corundum-type dirhodium trioxide by GLLB-SC → calculated offset of the lowest direct bandgap above the fundamental bandgap with the GLLB-SC functional 0.21 eV